Simulation summary

Crystal	Space group	Case	Theory	Result
ZrTaC	#10	-	HSEsol	density of states within about 0.4 eV of the Fermi level 0.454 states/eV per atom; energy of mixing from Zr2C and Ta2C in the P-3m1 structure 47.25 meV/atom
Sc2TiGaC	#123	-	r2SCAN meta-GGA	calculated band gap 0.00 eV
Sc4P3S	#221	-	r2SCAN meta-GGA	states at the Fermi level per eV per atom of its element (Sc 3d) 0.35; states at the Fermi level per eV per atom of its element (P 3p) 0.064; states at the Fermi level per eV per atom of its element (S 3p) 0.041
Hf3B4Bi	#187	-	r2SCAN meta-GGA	volume 13.1 Å³/atom
ScHfRuCu	#99	-	r2SCAN meta-GGA	bulk modulus 137 GPa
GaSb(100) on a SrS2(001) substrate	-	-	r²SCAN+rVV10	work of separation 1.72 J/m²; shortest distance across 2.33 Å; interface dipole -0.865 eV
BSi2As	#122	+0.5% biaxial strain in the (100) plane	HSE06 hybrid DFT	lattice constant c 10.08 Å; density 3.622 g/cm³; mean distance to the nearest neighbour 2.118 Å; shortest distance from Si to its first shell of neighbours 2.027 Å; longest distance from Si to its first shell of neighbours 2.028 Å; strain normal to the (100) plane -0.312 %
RbPbTaO4	#11	-	r2SCAN meta-GGA	energy above hull 112 meV/atom; cohesive energy 5.56 eV/atom; density 5.74 g/cm³; formation energy with spin-orbit coupling -2.252 eV/atom